formula	symmetry	functional	result
chalcopyrite BeSnAs₂	#122	r²SCAN	cell volume (16 atoms) 355.8 Å³; volume per atom 22.24 Å³
LaHfN₂	#123	GGA-PBEsol	unit cell volume 58.26 Å³; number of formula units Z 1; volume per atom 14.57 Å³
ScAsS	#129	r²SCAN	unit cell volume 109.1 Å³; number of atoms in the cell 6; volume per atom 18.19 Å³
BeSeO₄	#82	GGA-PBEsol	unit-cell volume (Z = 2) 157.0 Å³; volume per atom 13.09 Å³
TaNb3Sb4	Pmm2	MACE-MPA-0+D3(BJ) (machine-learned potential)	unit cell volume 166.7 Å³; number of atoms in the cell 8; volume per atom 20.84 Å³
Fe13Co2	C2/m	PET-OMat-S (machine-learned potential)	cell volume (30 atoms) 344.8 Å³
ZrS₂Br₂	#12	r2SCAN+D3(BJ)	cell volume V (Z = 4) 527.8 Å³
Sc2InAlN4	P2/m	PET-OMAD-S (machine-learned potential)	unit-cell volume (8 atoms) 86.73 Å³
VN	#225	LAK	unit cell volume (Z = 4) 71.16 Å³
LiAuTe	#216	LDA	cell volume V 254.2 Å³; number of formula units Z 4
Na₂HfTeO₆	#148	HSE	unit cell volume (hexagonal axes, 30 atoms) 356.0 Å³
Zn₇S₅Se₂	#119	GGA-PBEsol	cell volume V 563.3 Å³; number of atoms in the cell 28
Heusler Ni₂MnSn	#225	LDA	volume of the unit cell (Z = 4) 204.7 Å³
HgCd3S2Te2	P3m1	HSE	volume of the unit cell 242.3 Å³; number of atoms in the cell 8
RhNiAgTi₃	#38	r²SCAN	cell volume 180.6 Å³; number of atoms in the cell 12
SnSi₄C₅	#156	GFN1-xTB (tight binding)	unit cell volume (10 atoms) 116.6 Å³; volume per atom 11.66 Å³
FrCsNaSb	#164	GGA-PBEsol	cell volume 360.2 Å³; number of atoms in the cell 8
Ca₂MnBiO₆	#12	GGA-PBEsol	volume of the conventional unit cell 246.7 Å³; number of atoms in the cell 20
Na₅CoO₂Se	#123	r²SCAN	volume of the conventional unit cell (9 atoms) 171.5 Å³
Mg₄MnCdTl	#2	GGA-PBE	volume of the unit cell (Z = 2) 301.6 Å³
Re₂MoO₉	#164	r2SCAN+rVV10	unit cell volume (Z = 1) 160.5 Å³; volume per atom 13.38 Å³
MgSiTeO5	P-1	r2SCAN+rVV10	conventional cell volume (Z = 4) 402.6 Å³
Ru₇Al	#225	r²SCAN	unit-cell volume (Z = 4) 436.5 Å³
BaScPt₂Zn	#119	SevenNet-0 (machine-learned potential)	unit-cell volume 226.7 Å³; number of atoms in the cell 10